We ran r²SCAN on the yttrium rhodium iridium boride Y₂Rh₃Ir₂B₄ (Fmmm) and found that its elastic constant (C44) is 75.9 GPa, its elastic constant (C55) is 108 GPa and its elastic constant (C66) is 102 GPa.